Calculated properties

compound  symmetry  system  functional  result
Y5ScN6 (yttrium scandium nitride)  No. 12  -  HSE  maximum directional lattice thermal conductivity κ_lat at T = 300 K (BTE with HSE06 force constants) 8.34 W m⁻¹ K⁻¹
Nd4Ti3O12 (neodymium titanium oxide)  No. 148  temperature: 300  HSE  maximum directional lattice thermal conductivity κ_lat at T = 300 K (BTE with HSE06 force constants) 2.02 W m⁻¹ K⁻¹; isotropic average of κ_l at 300 K in the absence of isotopic disorder (HSE06 Boltzmann transport calculation) 1.95 W m⁻¹ K⁻¹; 4-phonon scattering normalised by total scattering for heat-transporting modes at 300 K (phonon Boltzmann equation, HSE06 hybrid DFT) 23.5 %; phonon mean free path at 50% cumulative lattice thermal conductivity at 300 K (BTE, HSE06) 3.4 nm; lattice contribution to the a-axis thermal conductivity at 300 K (HSE06 + BTE) 2.02 W m⁻¹ K⁻¹; lattice thermal conductivity κ_b at 300 K from HSE06 BTE calculations 2.02 W m⁻¹ K⁻¹
Sc3GaO6 (scandium gallium oxide)  No. 148  temperature: 300  HSE  maximum directional lattice thermal conductivity κ_lat at T = 300 K (BTE with HSE06 force constants) 12.67 W m⁻¹ K⁻¹; isotropic average of κ_l at 300 K in the absence of isotopic disorder (HSE06 Boltzmann transport calculation) 12.38 W m⁻¹ K⁻¹; 4-phonon scattering normalised by total scattering for heat-transporting modes at 300 K (phonon Boltzmann equation, HSE06 hybrid DFT) 2.4 %; phonon mean free path at 50% cumulative lattice thermal conductivity at 300 K (BTE, HSE06) 61.2 nm; lattice contribution to the a-axis thermal conductivity at 300 K (HSE06 + BTE) 12.67 W m⁻¹ K⁻¹; lattice thermal conductivity κ_b at 300 K from HSE06 BTE calculations 12.67 W m⁻¹ K⁻¹